| Compound | Symmetry | experiment | Theory | Remark | Result |
|---|---|---|---|---|---|
| orthorhombic Li2CaPH | Cmcm, #63 | - | evGW0@r²SCAN | - | calculated band gap 2.60 eV |
| LiF | Fm-3m | zone-centre LO phonon = 662 cm⁻¹ (cubic) | DFT (r2SCAN) | - | highest polar longitudinal frequency 659 cm-1 |
| amorphous aluminum zirconium oxynitride (Al0.76Zr0.24O0.81N0.54) | - | - | r²SCAN+rVV10 | a learned potential made the glass | harmonic heat capacity (500 K) 0.786 J/(g K); harmonic heat capacity (600 K) 0.825 J/(g K) |
| tetragonal RbAcTa2O7 | P4/mmm, #123 | - | DFT (r2SCAN) | - | energy above hull 6 meV/atom; cohesive energy 6.86 eV/atom; density 7.58 g/cm³; formation energy with spin-orbit coupling -3.213 eV/atom |